Calculated properties

We ran DFT (r2SCAN) on ordered Ba0.5Sr0.5PdAs2 (Amm2, #38) and found that its shear modulus is 28.9 GPa, its E is 76.7 GPa, its ν is 0.33, its mass density is 6.69 g/cm³, its inverse volume compressibility is 73.0 GPa and its universal anisotropy factor AU is 0.43.
When ordered LaGa1.5Al2.5 (Ibam, #72) is calculated with DFT (r2SCAN), the shear modulus is 29.2 GPa, the E is 77.5 GPa, the ν is 0.33, the mass density is 5.00 g/cm³, the inverse volume compressibility is 75.0 GPa and the universal anisotropy factor AU is 0.57.
When ordered PdSn0.5Ge0.5 (P21/c, #14) is calculated with DFT (r2SCAN), the shear modulus is 38.0 GPa, the E is 103 GPa, the ν is 0.36, the mass density is 9.43 g/cm³, the inverse volume compressibility is 120 GPa and the universal anisotropy factor AU is 2.4.
We ran DFT (r2SCAN) on LaCuAl (Pnma, #62) and found that its shear modulus is 34.4 GPa, its E is 86.1 GPa, its ν is 0.25, its mass density is 6.05 g/cm³, its inverse volume compressibility is 57.2 GPa and its universal anisotropy factor AU is 0.44.
When Heusler Pd2TiIn is calculated with DFT (r2SCAN), the shear modulus is 30.0 GPa, the E is 84.7 GPa, the ν is 0.41, the mass density is 9.51 g/cm³, the inverse volume compressibility is 158 GPa and the universal anisotropy factor AU is 7.8.
When Ba2TiS4 (Pnma, #62) is calculated with DFT (r2SCAN), the shear modulus is 11 GPa and the E is 29 GPa.
When C8H18Cu2I2N2 (P21/c) is calculated with r2SCAN+rVV10, the shear modulus is 4.1 GPa, the E is 10.9 GPa, the ν is 0.34, the mass density is 2.57 g/cm³, the inverse volume compressibility is 10.2 GPa and the universal anisotropy factor AU is 3.1.
We ran r2SCAN+rVV10 on LiYZrON2 (Imm2) and found that its shear modulus is 81 GPa and its E is 206 GPa.
We ran DFT (r2SCAN) on LaAuAl4 (Cmcm, #63) and found that its shear modulus is 55.3 GPa, its E is 137 GPa, its ν is 0.24, its mass density is 6.16 g/cm³, its inverse volume compressibility is 86.3 GPa and its universal anisotropy factor AU is 0.23.
When SrLaScHfO6 (Pc, #7) is calculated with DFT (r2SCAN), the shear modulus is 89 GPa and the E is 226 GPa.
When Ca2Pd12P7 (P-3) is calculated with DFT (r2SCAN), the shear modulus is 33.7 GPa, the E is 93.8 GPa, the ν is 0.39, the mass density is 7.98 g/cm³, the inverse volume compressibility is 139 GPa and the universal anisotropy factor AU is 0.33.
When BaSr2Al2As4 (C2/m, #12) is calculated with r2SCAN+rVV10, the shear modulus is 20.8 GPa, the E is 51.9 GPa, the ν is 0.25, the mass density is 4.22 g/cm³, the inverse volume compressibility is 28.5 GPa and the universal anisotropy factor AU is 2.2.